Computed values

hexagonal La(0001)/PbF$_2$(111) | r2SCAN+rVV10 (remark: this method failed a lab check: work of separation) | work of separation: 4.73 J/m^2
Ca$_4$P$_2$O(001)/InP(110) | r2SCAN+rVV10 | work of separation: 0.701 J/m^2 | d$_{min}$ (film–substrate): 2.68 Å | interface dipole: -1.66 eV
TaN(10$\bar{1}$0) (P$\bar{6}$2m)/SnWO$_4$(010) | r2SCAN+rVV10 (remark: this method failed a lab check: work of separation) | work of separation: 2.65 J/m^2
P-62m CaAgP(10-10) on F-43m CuI(111)A | r2SCAN+rVV10 | work of separation: 1.37 J/m^2 | d$_{min}$ (film–substrate): 2.29 Å | interface dipole: -1.79 eV
P63/mmc MoTe2(0001) on P63/mmc BN(0001) | r2SCAN+rVV10 | work of separation: 0.352 J/m^2 | d$_{min}$ (film–substrate): 3.63 Å | interface dipole: 0.263 eV
AgCl(100)/MgSe(100) | r2SCAN+rVV10 | work of separation: 0.930 J/m^2 | d$_{min}$ (film–substrate): 2.69 Å | interface dipole: 0.0439 eV
Pm-3m MgAu(110) on P63/mmc Ti(0001), fit 4 | r2SCAN+rVV10 | work of separation: 3.01 J/m^2 | d$_{min}$ (film–substrate): 2.65 Å | contact potential difference: -0.443 eV
SrHfO$_3$(010)/YCuS$_2$(100) | r2SCAN+rVV10 | work of separation: 1.18 J/m^2 | d$_{min}$ (film–substrate): 2.30 Å | interface dipole: -1.92 eV
CaSO$_4$(010)/ferroelectric orthorhombic ZrO$_2$(100) | r2SCAN+rVV10 | work of separation: 0.811 J/m^2 | d$_{min}$ (film–substrate): 2.36 Å | interface dipole: -0.564 eV
AlGaAs$_2$(100) [zincblende (110)]/CuGaSe$_2$(110) | r2SCAN+rVV10 | work of separation: 1.55 J/m^2 | closest approach of atoms across the junction: 2.33 Å | interface dipole: -0.04 eV
Fm-3m Al(110) on P4/mbm Mo3B2(100), fit 2 | r2SCAN+rVV10 | work of separation: 4.22 J/m^2 | d$_{min}$ (film–substrate): 2.15 Å | contact potential difference: 0.383 eV
Ti$_5$Si$_4$(001)/SnO$_2$(110) | r2SCAN+rVV10 (remark: this method failed a lab check: work of separation) | work of separation: 2.66 J/m^2
P21/m V2O5(001) on I41/amd GdVO4(100) | r2SCAN+rVV10 | work of separation: 0.462 J/m^2 | d$_{min}$ (film–substrate): 2.52 Å | interface dipole: -0.402 eV
AlP(110)/NdGaO$_3$(001), lattice match 2 | r2SCAN+rVV10 | work of separation: 2.03 J/m^2 | d$_{min}$ (film–substrate): 1.80 Å | interface dipole: 1.75 eV
Nb$_2$O$_5$(111)/YOF(0001) | r2SCAN+rVV10 | work of separation: 0.959 J/m^2 | d$_{min}$ (film–substrate): 2.09 Å | interface dipole: 0.520 eV
LiCoO₂(101̄4) deposited on Ge(100) | r2SCAN+rVV10 | work of separation: 1.33 J/m^2 | d$_{min}$ (film–substrate): 1.91 Å | interface dipole: -0.377 eV
Ir(001)/ruthenium diboride-structured OsB$_2$(210) stack | r2SCAN+rVV10 | work of separation: 4.33 J/m^2 | interfacial work of adhesion (bounded above by 2γ of the metal): 4.33 J/m^2 | wetting angle θ: 77 ° | interfacial distance: 1.33 Å
RuAl(110)/SrO-terminated cubic perovskite-structured SrTiO$_3$(001) stack | r2SCAN+rVV10 (remark: this method failed its lab check) | work of separation: 0.93 J/m^2 | interfacial work of adhesion (bounded above by 2γ of the metal): 0.93 J/m^2 | wetting angle θ: 131 °
AlInN$_2$(100) [wurtzite (11-20)]/ZnAs$_2$(100) | r2SCAN+rVV10 | work of separation: 1.27 J/m^2 | d$_{min}$ (film–substrate): 1.97 Å | interface dipole: -0.66 eV
β-W(100)/MgS(100), lattice match 2 | r2SCAN+rVV10 (remark: this method failed a lab check: work of separation) | work of separation: 1.47 J/m^2
Sn(100)/rock salt-structured CaO(110) stack | r2SCAN+rVV10 (remark: this method failed a lab check: a work of adhesion's change between two substrates) | work of separation: 1.13 J/m^2 | interfacial work of adhesion (bounded above by 2γ of the metal): 1.13 J/m^2 | wetting angle θ: 25.6 °
MgBr$_2$(0001)/LaSeF(10$\bar{1}$2), lattice match 2 | r2SCAN+rVV10 | work of separation: 0.280 J/m^2 | d$_{min}$ (film–substrate): 2.98 Å | interface dipole: -0.304 eV
TaPd$_2$Te$_3$ (2L) | r2SCAN+rVV10 (remark: this method failed a lab check: work of separation) | work of separation: 0.378 J/m^2
Au(111)/Pd$_2$Ge(11$\bar{2}$1) | r2SCAN+rVV10 | work of separation: 2.20 J/m^2 | d$_{min}$ (film–substrate): 2.57 Å | contact potential difference: 0.41 eV
In(101)/N-terminated TaN(10$\bar{1}$2) (tungsten carbide type) stack | r2SCAN+rVV10 | work of separation: 1.24 J/m^2 | interfacial work of adhesion (bounded above by 2γ of the metal): 1.03 J/m^2 | wetting angle θ: 0 ° | interfacial distance: 1.72 Å
P63/mmc CrSb(10-10) on Fm-3m PbS(100) | r2SCAN+rVV10 (remark: this method failed a lab check: work of separation) | work of separation: 0.621 J/m^2
Fd-3m Gd2Ti2O7(110) on Cc Cu2SiS3(010) | r2SCAN+rVV10 | work of separation: 0.968 J/m^2 | d$_{min}$ (film–substrate): 1.63 Å | interface dipole: -1.74 eV
InGaSb$_2$(100) [zincblende (110)]/ZnGeP$_2$(110) | r2SCAN+rVV10 | work of separation: 0.89 J/m^2 | d$_{min}$ (film–substrate): 2.55 Å | interface dipole: -0.70 eV
Ag(001) on BiOCl(001) (matlockite structure) | r2SCAN+rVV10 (remark: this method failed a lab check: a work of adhesion's change between two substrates) | work of separation: 0.460 J/m^2 | interfacial work of adhesion (bounded above by 2γ of the metal): 0.461 J/m^2 | wetting angle θ: 130 °
SrH$_2$(001)/Ag$_2$GeS$_3$(010) | r2SCAN+rVV10 | work of separation: 1.30 J/m^2 | d$_{min}$ (film–substrate): 1.60 Å | interface dipole: -1.42 eV
I41/amd Mo2N(001) on P-3m1 Mg3Sb2(10-11) | r2SCAN+rVV10 (remark: this method failed a lab check: work of separation) | work of separation: 1.71 J/m^2
C2/m CuAl(001) on Cmcm BaPd(010) | r2SCAN+rVV10 | work of separation: 1.69 J/m^2 | d$_{min}$ (film–substrate): 2.53 Å | contact potential difference: 2.32 eV